First-principles data

With r2SCAN+rVV10, we obtain for PaAuSr₂S₅ in Cmc2₁, No. 36 a calculated bandgap of 0.44 eV.